DFT results

formula & symmetry & theory & total spin moment per formula unit [μB] \\
\hline
SrScF5 & Cmcm & r2SCAN+rVV10 & 0.00 \\